Simulation summary

calcium tin sulfide (CaSn₂S₃) (I4/mmm, #139), holes by r2SCAN + spin-orbit coupling (remark: The undoped crystal's own electrons and holes change the coefficient by 10 μV/K or more up to 10¹⁹ per cm³ at 600 K and up to 10¹⁹ at 900 K, and the second set's often at heavier doping and lower temperature too. Those values hang on the gap, and on giving electrons and holes the same relaxation time. r2SCAN usually makes a gap too narrow. HSE06 gives these bands a gap of 0.47 eV) -> Seebeck coefficient at 900 K (doping 1e+18 per cm³) 82 μV/K, Seebeck coefficient at 900 K (doping 1e+19 per cm³) 180 μV/K, Seebeck coefficient at 900 K (doping 1e+20 per cm³) 165 μV/K, Seebeck coefficient at 900 K (doping 1e+21 per cm³) 65 μV/K
BeGeAsP (I2₁2₁2₁, #24), holes by r2SCAN + spin-orbit coupling (remark: The undoped crystal's own electrons and holes change the coefficient by 10 μV/K or more up to 10¹⁸ per cm³ at 900 K, and the second set's often at heavier doping and lower temperature too. Those values hang on the gap, and on giving electrons and holes the same relaxation time. r2SCAN usually makes a gap too narrow. HSE06 gives these bands a gap of 1.32 eV) -> Seebeck coefficient at 900 K (doping 1e+18 per cm³) 581 μV/K, Seebeck coefficient at 900 K (doping 1e+19 per cm³) 439 μV/K, Seebeck coefficient at 900 K (doping 1e+20 per cm³) 252 μV/K, Seebeck coefficient at 900 K (doping 1e+21 per cm³) 103 μV/K
thallium platinum selenide (TlPt₂Se₃) (P3̄m1, #164), holes by HSE06 + spin-orbit coupling -> Seebeck coefficient at 900 K (doping 1e+18 per cm³) 425 μV/K, Seebeck coefficient at 900 K (doping 1e+19 per cm³) 451 μV/K, Seebeck coefficient at 900 K (doping 1e+20 per cm³) 266 μV/K, Seebeck coefficient at 900 K (doping 1e+21 per cm³) 99 μV/K
barium strontium chromium oxide (BaSrCr₂O₈) (R3̄, #148), electrons as charge carriers by HSE06 + spin-orbit coupling (remark: The electrons are so heavy that they may hop rather than move in bands, which the calculation assumes) -> Seebeck coefficient at 900 K (doping 1e+18 per cm³) -898 μV/K, Seebeck coefficient at 900 K (doping 1e+19 per cm³) -699 μV/K, Seebeck coefficient at 900 K (doping 1e+20 per cm³) -501 μV/K, Seebeck coefficient at 900 K (doping 1e+21 per cm³) -302 μV/K